Computed values

Calculations on HfScNi2Al10 (I4/mmm, #139) with PET-OMat-S (machine-learned potential) yield a G_Hill of 61.42 GPa, a Hill-averaged Young's modulus of 153.3 GPa, a highest zone-center phonon frequency of the computed cell of 368.3 cm^-1, an excess enthalpy over a mechanical mixture of P4/mmm HfNiAl5 and P4/mmm ScNiAl5 of -0.033 meV/atom, a VRH Poisson's ratio of 0.248 and a longitudinal wave velocity of the polycrystalline aggregate of 6.411 km s⁻¹. Calculations on Lu2O3 (Ia-3) with r2SCAN meta-GGA yield a specific heat capacity at 300 K of 0.256 kJ/(kg K). Calculations on C30H24CoN8O10 (P-1, #2) with r²SCAN+rVV10 yield an energy above the convex hull of 250 meV/atom, a cohesive energy E_c of 5.18 eV/atom and a density ρ of 1.75 g/cm^3. With r2SCAN meta-GGA, we obtain for Zn2GaV3O11 (P-1) an electron effective mass for density of states calculations of 7.9 m0, an effective conduction band density of states (300 K) of 5.5e+20 cm^-3, an energy distance from the lowest conduction band to the next of 0.00 eV, a hole mass of 10 m0, a valence band DOS mass of 12 m0 and an effective density of states in the valence band at 300 K of 1.1e+21 cm^-3. With r²SCAN+rVV10, we obtain for AlSi4C4N (R3m, #160) an energy separation between the highest and second-highest valence bands at the VBM k-point of 0.00 eV, a minimum splitting between the top two valence bands near the VBM of 0.00 eV and an energy separation between the VBM and the opposite-spin valence band edge of 0.00 eV. With r²SCAN+rVV10, we obtain for Ra4US6 (R-3c) a closest U–S contact distance of 2.73 Å and a closest Ra–S contact distance of 3.20 Å. With r2SCAN meta-GGA, we obtain for Y2AlSn2 (Immm, #71) a reflectance dip wavelength of 410 nm and a minimum reflectance of the dip of 47 %. With DD-r²SCANH, we obtain for a neutral Cs vacancy in Cs2K2HgAs2 (R-3m) (28-atom cell) (remark: doubtful: the k-mesh, or the interpolation on it, may be too coarse) a theoretical maximum bandgap in the neighbourhood of the Fermi energy of 1.061 eV.